First-principles data

Compound; Symmetry; Method; Remark; Result
CaY₂Sn₂; P4/mbm; DFT-PBE; -; volume of the conventional unit cell (Z = 2) 291.3 Å³
BeMg₃Se₄; R3m; DFT-PBEsol; -; "unit cell volume (hexagonal axes, 24 atoms) 569.4 Å³; volume per atom 23.73 Å³"
CdO; P63mc; DFT (r2SCAN); -; unit cell volume (8 atoms) 130.5 Å³
NbRh₂Cu; Fm3̄m; r2SCAN+D3(BJ); -; cell volume V (16 atoms) 224.0 Å³
Ba₃ZrRuSnO₉; Amm2; DFT-PBE; -; volume of the unit cell (Z = 2) 428.0 Å³
CrSe2; P-3m1; rVV10; -; "cell volume V 62.58 Å³; number of formula units Z 1"
EuAgSeF; P4/nmm; SevenNet-l3i5 (machine-learned potential); -; "unit cell volume 162.3 Å³; number of formula units Z 2"
LaB₆; Pm3̄m; DFT-PBEsol; -; unit cell volume (7 atoms) 70.52 Å³
NbMo; R-3m; DFT (r2SCAN); -; volume of the unit cell (hexagonal axes, 6 atoms) 103.2 Å³
ZrVCl₆; Fm3̄m; DFT-PBE; not the ground state; unit cell volume (32 atoms) 945.2 Å³
TbZrNi₂Bi₂; P4̄m2; DFT (r2SCAN); -; "cell volume V 127.4 Å³; number of atoms in the cell 6"
Mn(BF₄)F₂; P2₁; r2SCAN+U+rVV10; -; "cell volume V 183.0 Å³; number of formula units Z 2"
TiRh₃; P6₃/mmc; DFT-PBEsol; -; volume of the unit cell (8 atoms) 110.0 Å³
CdHfO₃; R3c; DFT (LDA); -; "volume of the unit cell (hexagonal axes) 368.4 Å³; number of atoms in the cell 30"
OsSe₂; Pa3̄; DFT-PBEsol; -; "cell volume 209.8 Å³; number of atoms in the cell 12"
MgCN2; I-42d; N12; -; volume of the conventional unit cell (32 atoms) 434.9 Å³